[r2SCAN+rVV10] Re(0001) on Hf-ended SrHfO3(101) (orthorhombic perovskite structure) (remark: this method failed a lab check: a work of adhesion's change between two substrates): reversible work per unit area to separate the interface into two free surfaces = 1.58 J m⁻², adhesion work (no more than twice the surface energy of the metal) = 1.58 J m⁻², equilibrium contact angle = 121 °
[r2SCAN+rVV10] C2/c BiO₂ (100) on top of C2/c Y₂MoO₆ (100): work per unit area to separate the interface into two free surfaces = 0.47 J m⁻², shortest film–substrate distance = 2.32 angstrom, interfacial dipole = -1.10 eV